According to DFT (r2SCAN), (NH4)2NaGaF6 (space group Fm-3m, No. 225) has a highest NQR transition frequency for H of 0.168 MHz, a principal EFG component V_zz at the F site of 8.35 ×10²¹ V/m² and an electric field gradient asymmetry η at the fluorine nucleus of 0.00. At the r2SCAN+U+rVV10 level, Rb2NaMnBr6 (space group Fm-3m, No. 225) shows a highest NQR transition frequency for Br of 101 MHz. At the r2SCAN+rVV10 level, KLiHfCl6 (space group P-31c, No. 163) shows a highest NQR transition frequency for Cl of 6.20 MHz. According to DFT (r2SCAN), Sr2GaTcO6 (space group Fm-3m, No. 225) has a highest NQR transition frequency for O of 1.23 MHz.